Calculations on brannerite-type MgV2O6 (space group C2/m) with optB88-vdW yield a unit cell volume of 203.9 Å³, a number of formula units Z of 2 and a volume per atom of 11.33 Å³.
Calculations on orthorhombic molybdenum palladium silicide (Mo2PdSi3) (space group Amm2) with SevenNet-l3i5 (machine-learned potential) yield a unit cell volume (12 atoms) of 168.9 Å³.
Calculations on KNd2NbO6 (space group C2/m) with r2SCAN+rVV10 yield a unit cell volume of 598.8 Å³, a number of formula units Z of 4 and a volume per atom of 14.97 Å³.
Calculations on orthorhombic zirconium niobium titanium silicide (ZrNbTi2Si4) (space group Pmmm) with PBEsol yield a unit cell volume of 122.6 Å³, a number of formula units Z of 1 and a volume per atom of 15.33 Å³.
With r2SCAN, we obtain for hexagonal scandium titanium oxide (Sc2TiO) (space group P63/mmc) a unit cell volume of 127.5 Å³ and a number of formula units Z of 2.
With r2SCAN, we obtain for tetragonal SrTiO3 (space group I4/mcm) a unit cell volume of 238.3 Å³ and a number of formula units Z of 4.
With r2SCAN+rVV10, we obtain for BiXeBr3 (space group Fd-3m) a unit cell volume of 3493 Å³ and a number of atoms in the cell of 80.
Calculations on monoclinic PtNb2S4Se2 (space group C2/m) with r2SCAN+D3(BJ) yield a unit cell volume (18 atoms) of 362.3 Å³.
Calculations on tetragonal hafnium silicide (HfSi3) (space group I4/mmm) with r2SCAN yield a unit cell volume of 279.5 Å³ and a number of atoms in the cell of 16.
Calculations on BaLaNbVO6 (space group P-421m) with r2SCAN yield a unit cell volume (20 atoms) of 259.6 Å³.
Calculations on hexagonal Zn2GaO2N (space group P63mc) with HSE06 yield a unit cell volume of 140.6 Å³ and a number of formula units Z of 2.
Calculations on trigonal ZrSiNbN3 (space group P3m1) with vdW-DF3-opt1 yield a unit cell volume of 60.54 Å³ and a number of atoms in the cell of 6.
With r2SCAN, we obtain for orthorhombic cesium sodium aluminum antimonide (Cs2NaAlSb2) (space group Ibam) a unit cell volume of 901.0 Å³ and a number of formula units Z of 4.
Calculations on Ta4NbGeB2 (space group I4/mcm) with r2SCAN yield a unit cell volume (32 atoms) of 454.1 Å³.
Calculations on Ga5AlN6 (space group Cm) with vdW-DF-C09 yield a unit cell volume of 274.5 Å³ and a number of atoms in the cell of 24.
With PBEsol, we obtain for V2CrCo6Al3 (space group Immm) a unit cell volume (24 atoms) of 273.8 Å³.
Calculations on orthorhombic barium copper oxide (BaCu2O3) (space group Cmmm) with SevenNet-0 (machine-learned potential) yield a unit cell volume of 185.4 Å³ and a number of atoms in the cell of 12.
With r2SCAN+D4, we obtain for tetragonal intermetallic ScCu2 (space group I4/mmm) a unit cell volume of 87.84 Å³ and a number of atoms in the cell of 6.
Calculations on Cd2Zn2TeSe3 (space group Fmm2) with Stillinger-Weber (force field) yield a unit cell volume of 851.1 Å³, a number of atoms in the cell of 32 and a volume per atom of 26.60 Å³.
With r2SCAN, we obtain for orthorhombic intermetallic MnInCd (space group Pmmm) a unit cell volume of 135.1 Å³ and a number of atoms in the cell of 6.
Calculations on tetragonal lanthanum palladium phosphide (La2Pd3P4) (space group P-4m2) with r2SCAN yield a unit cell volume of 170.7 Å³, a number of atoms in the cell of 9 and a volume per atom of 18.97 Å³.
Calculations on tetragonal intermetallic LaInAl3 (space group I4mm) with PBEsol yield a unit cell volume (10 atoms) of 221.4 Å³.
With PET-OMat-S (machine-learned potential), we obtain for Pt7Ag (space group Fm-3m) a unit cell volume of 503.7 Å³, a number of atoms in the cell of 32 and a volume per atom of 15.74 Å³.
Calculations on trigonal nickel copper gallium silicide (Ni6Cu3Ga2Si) (space group P-3m1) with r2SCAN yield a unit cell volume (12 atoms) of 133.6 Å³.